Calculated properties

Calculations on ZnCdO₂ in P2₁ with DFT (r2SCAN) yield an energy above the convex hull of 94 meV atom⁻¹, a crystal binding energy relative to isolated atoms of 3.41 eV/atom and a density of 6.96 g cm⁻³. With r2SCAN+U+rVV10, we obtain for CoNiTlCl₆ in P312 an energy above the convex hull of 137 meV atom⁻¹, a density of 3.98 g cm⁻³ and a ΔH_f (incl. SOC) of -0.869 eV/atom. Calculations on In₂AgPo₃I in Cm with r2SCAN+rVV10 yield an energy above the convex hull of 41 meV atom⁻¹, a crystal binding energy relative to isolated atoms of 2.72 eV/atom, a density of 6.77 g cm⁻³ and a ΔH_f (incl. SOC) of -0.199 eV/atom. Calculations on C₉H₈N₁₂O₈ in P-1 with r2SCAN+rVV10 yield an energy above the convex hull of 575 meV atom⁻¹, a crystal binding energy relative to isolated atoms of 4.60 eV/atom and a density of 1.83 g cm⁻³. With r2SCAN+U, we obtain for CaMn₂P₄O₁₄ in P1 an energy above the convex hull of 27 meV atom⁻¹ and a density of 3.25 g cm⁻³. Calculations on CoFeO(PO4) in Pnma with r2SCAN+U yield an energy above the convex hull of 0.0 meV atom⁻¹ and a density of 4.27 g cm⁻³. With r2SCAN+rVV10, we obtain for C₈H₁₀Li₄O₁₃ in C222₁ an energy above the convex hull of 118 meV atom⁻¹, a crystal binding energy relative to isolated atoms of 4.84 eV/atom and a density of 1.81 g cm⁻³. With r2SCAN+U, we obtain for CoAg₂CaF₆ in P2₁/c an energy above the convex hull of 36 meV atom⁻¹ and a density of 5.17 g cm⁻³. With r2SCAN+rVV10, we obtain for AcOHBr₂ in P2₁/m an energy above the convex hull of 35 meV atom⁻¹, a crystal binding energy relative to isolated atoms of 4.69 eV/atom, a density of 6.04 g cm⁻³ and a ΔH_f (incl. SOC) of -2.285 eV/atom. Calculations on TiK₂O₃ in Cmcm with DFT (r2SCAN) yield an energy above the convex hull of 0.0 meV atom⁻¹, a crystal binding energy relative to isolated atoms of 5.14 eV/atom and a density of 3.04 g cm⁻³. Experimentally, TiK2O3 (Cmcm) has a density of 3.1 g/cm³ (orthorhombic, 298 K). Calculations on Cs4CaNi3F12 in R-3m with r2SCAN+U yield an energy above the convex hull of 0.0 meV atom⁻¹ and a density of 4.82 g cm⁻³. With r2SCAN+rVV10, we obtain for Hg₃Fr₂Cl₈ in Cm an energy above the convex hull of 56 meV atom⁻¹, a density of 5.39 g cm⁻³ and a ΔH_f (incl. SOC) of -1.280 eV/atom. Calculations on KCO₂N₆ in P-1 with DFT (r2SCAN) yield an energy above the convex hull of 694 meV atom⁻¹, a crystal binding energy relative to isolated atoms of 4.29 eV/atom and a density of 2.13 g cm⁻³. Calculations on AgLiS in Cmme with DFT (r2SCAN) yield an energy above the convex hull of 0.0 meV atom⁻¹, a crystal binding energy relative to isolated atoms of 3.29 eV/atom and a density of 4.27 g cm⁻³. With r2SCAN+rVV10, we obtain for NpSrK₂S₄ in P2/m an energy above the convex hull of 26 meV atom⁻¹, a crystal binding energy relative to isolated atoms of 4.55 eV/atom, a density of 4.01 g cm⁻³ and a ΔH_f (incl. SOC) of -1.935 eV/atom. With DFT (r2SCAN), we obtain for CuBSeS in I212121 an energy above the convex hull of 37 meV atom⁻¹, a crystal binding energy relative to isolated atoms of 4.20 eV/atom and a density of 4.99 g cm⁻³.